Simulation summary

- NdRh₃C (#221), positive charge carriers (holes): hybrid DFT (HSE06) 900 K Seebeck coefficient when doped to 1e+18 carriers per cubic centimeter -9 μV/K, 900 K Seebeck coefficient when doped to 1e+19 carriers per cubic centimeter -9 μV/K, 900 K Seebeck coefficient when doped to 1e+20 carriers per cubic centimeter -8 μV/K, 900 K Seebeck coefficient when doped to 1e+21 carriers per cubic centimeter 6 μV/K
- KMgAsO4·6H2O (Pmn21), holes: HSE06 + SOC (remark: The holes are so heavy that they may hop rather than move in bands, which the calculation assumes) 900 K Seebeck coefficient when doped to 1e+18 carriers per cubic centimeter 888 μV/K, 900 K Seebeck coefficient when doped to 1e+19 carriers per cubic centimeter 689 μV/K, 900 K Seebeck coefficient when doped to 1e+20 carriers per cubic centimeter 491 μV/K, 900 K Seebeck coefficient when doped to 1e+21 carriers per cubic centimeter 291 μV/K
- LiSr₂SiO₄F (#11), positive charge carriers (holes): r²SCAN + SOC 900 K Seebeck coefficient when doped to 1e+18 carriers per cubic centimeter 813 μV/K, 900 K Seebeck coefficient when doped to 1e+19 carriers per cubic centimeter 614 μV/K, 900 K Seebeck coefficient when doped to 1e+20 carriers per cubic centimeter 416 μV/K, 900 K Seebeck coefficient when doped to 1e+21 carriers per cubic centimeter 224 μV/K
- Zn2Ge2As3P (C2), holes: HSE06 + SOC 900 K Seebeck coefficient when doped to 1e+18 carriers per cubic centimeter 626 μV/K, 900 K Seebeck coefficient when doped to 1e+19 carriers per cubic centimeter 430 μV/K, 900 K Seebeck coefficient when doped to 1e+20 carriers per cubic centimeter 245 μV/K, 900 K Seebeck coefficient when doped to 1e+21 carriers per cubic centimeter 105 μV/K
- CsCu₂Br₃ (#63), electron transport: HSE06 + SOC 900 K Seebeck coefficient when doped to 1e+18 carriers per cubic centimeter -498 μV/K, 900 K Seebeck coefficient when doped to 1e+19 carriers per cubic centimeter -302 μV/K, 900 K Seebeck coefficient when doped to 1e+20 carriers per cubic centimeter -129 μV/K
- SrWON₂ (#1), electron transport: HSE06 + SOC 900 K Seebeck coefficient when doped to 1e+18 carriers per cubic centimeter -653 μV/K, 900 K Seebeck coefficient when doped to 1e+19 carriers per cubic centimeter -456 μV/K, 900 K Seebeck coefficient when doped to 1e+20 carriers per cubic centimeter -260 μV/K, 900 K Seebeck coefficient when doped to 1e+21 carriers per cubic centimeter -77 μV/K
- thortveitite-type Sc2Ge2O7 (C2/m), holes: HSE06 + SOC (remark: The holes are so heavy that they may hop rather than move in bands, which the calculation assumes) 900 K Seebeck coefficient when doped to 1e+18 carriers per cubic centimeter 887 μV/K, 900 K Seebeck coefficient when doped to 1e+19 carriers per cubic centimeter 689 μV/K, 900 K Seebeck coefficient when doped to 1e+20 carriers per cubic centimeter 491 μV/K, 900 K Seebeck coefficient when doped to 1e+21 carriers per cubic centimeter 293 μV/K
- bismuth triiodide (#162), electron transport: HSE06 + SOC 900 K Seebeck coefficient when doped to 1e+18 carriers per cubic centimeter -531 μV/K, 900 K Seebeck coefficient when doped to 1e+19 carriers per cubic centimeter -336 μV/K, 900 K Seebeck coefficient when doped to 1e+20 carriers per cubic centimeter -165 μV/K, 900 K Seebeck coefficient when doped to 1e+21 carriers per cubic centimeter -71 μV/K